Crystal; Symmetry; Functional; Result
Rb4Zn3F10; I4/mmm; r2SCAN; "mean Bader basin volume V_Bader of Rb 23.0 Å^3; mean Bader basin volume V_Bader of Zn 8.5 Å^3; mean Bader basin volume V_Bader of F 13.7 Å^3"
tetragonal NiRhTaO₆; P4₂nm, tetragonal; r2SCAN+U; "mean Bader basin volume V_Bader of Ni 8.4 Å^3; mean Bader basin volume V_Bader of Rh 10.2 Å^3; mean Bader basin volume V_Bader of Ta 9.0 Å^3; mean Bader basin volume V_Bader of O 11.6 Å^3"
rhombohedral ZrVMn₄; R3m, rhombohedral; r2SCAN; "mean Bader basin volume V_Bader of Zr 15.1 Å^3; mean Bader basin volume V_Bader of V 14.2 Å^3; mean Bader basin volume V_Bader of Mn 15.6 Å^3"
MnV4S8; F-43m; r2SCAN; "mean Bader basin volume V_Bader of Mn 13.2 Å^3; mean Bader basin volume V_Bader of V 9.3 Å^3; mean Bader basin volume V_Bader of S 23.4 Å^3"
monoclinic Sc₂GaC; C2/c, monoclinic; r2SCAN; "mean Bader basin volume V_Bader of Sc 10.9 Å^3; mean Bader basin volume V_Bader of Ga 29.7 Å^3; mean Bader basin volume V_Bader of C 17.4 Å^3"
tetragonal Zr₂Ni₉Al; P4/mmm, tetragonal; r2SCAN; "mean Bader basin volume V_Bader of Zr 11.9 Å^3; mean Bader basin volume V_Bader of Ni 13.0 Å^3; mean Bader basin volume V_Bader of Al 5.4 Å^3"
rhombohedral K₃SrIn₃I₈; R3̄m, rhombohedral; r2SCAN+rVV10; "mean Bader basin volume V_Bader of K 22.9 Å^3; mean Bader basin volume V_Bader of Sr 20.6 Å^3; mean Bader basin volume V_Bader of In 32.9 Å^3; mean Bader basin volume V_Bader of I 56.7 Å^3"
monoclinic VCrSi₄; C2/m, monoclinic; r2SCAN; "mean Bader basin volume V_Bader of V 9.4 Å^3; mean Bader basin volume V_Bader of Cr 10.2 Å^3; mean Bader basin volume V_Bader of Si 13.2 Å^3"